First-principles data

Compound	Symmetry	System	Functional	Frequency below which heat is carried (50%) [cm-1]	Frequency below which heat is carried (90%) [cm-1]
MgSrGe₂O₆	C2/c, No. 15	600 K	r²SCAN	61	251
Sr2ScGaO5	Ima2	at 300 K	r²SCAN	57	334
CrSeS	P63mc	at 600 K	r2SCAN+rVV10	73	129
ZnSrCl₄	I4₁/a, No. 88	300 K	r2SCAN+rVV10	37	116
AlZnIrTi	F-43m, No. 216	300 K	r²SCAN	75	152
vacancy-ordered double perovskite PdRb₂Cl₆	-	300 K	r2SCAN+rVV10	39	66
Al₂Ti₅C₃ MAX phase	-	600 K	r²SCAN	175	269
KSnSb	P63mc	at 300 K	r2SCAN+rVV10	34	59
Ti₂Mg₃O₇	Cmc2₁, No. 36	600 K	r²SCAN	82	337
BiCaO₂Cl	P2₁/m, No. 11	600 K	r²SCAN	44	340
BiGaSeO6	P-31c	at 300 K	r²SCAN	63	266
In₃AgP₂Te₂	P-4m2, No. 115	300 K	r2SCAN+rVV10	48	94
RhScCa₃O₆	R-3c, No. 167	600 K	r²SCAN	98	309
RhOF	Pmmn, No. 59	600 K	r2SCAN+rVV10	125	231
RuBiO₄	Pc, No. 7	600 K	r²SCAN	54	307
NbCuCs₂Se₄	Fddd, No. 70	300 K	r2SCAN+rVV10	29	101
half-Heusler BiMgLi	-	300 K	r2SCAN+rVV10	32	65
Ga₂MgBa₂P₄	C2/m, No. 12	300 K	r²SCAN	43	166
Zn₂GeSiAs₄	I-4, No. 82	300 K	r²SCAN	48	103
3R-MoTe₂	R3m, No. 160	600 K	r2SCAN+rVV10	52	94
TaYbSr₂O₆	P2₁/c, No. 14	300 K	r²SCAN	56	157
cubic double perovskite NbAlSr₂O₆	-	300 K	r²SCAN	144	377
ordered Ga₀.₅Al₁.₅O₃	R-3, No. 148	600 K	r²SCAN	114	390
Al₂SrTe₂Se₂	Cccm, No. 66	600 K	r2SCAN+rVV10	39	321
Zr₆Ba₂BCl₁₇	I4/m, No. 87	600 K	r2SCAN+rVV10	27	211
Ca2Mg2CuP3	P63/mmc	at 300 K	r²SCAN	87	184
Cr₈Mn₃ZnS₁₆	R3m, No. 160	600 K	r²SCAN	66	142
Ba6HfO8	Fm-3m	at 300 K	r²SCAN	52	258
CrPTeS₃	C2/m, No. 12	300 K	r2SCAN+rVV10	38	85
SnZrO₄	I-4m2, No. 119	600 K	r²SCAN	88	270
Pd₂Co₂O₇	Fd-3m, No. 227	600 K	r2SCAN+U	85	281
ScBiSe₃	P2₁/m, No. 11	300 K	r2SCAN+rVV10	27	110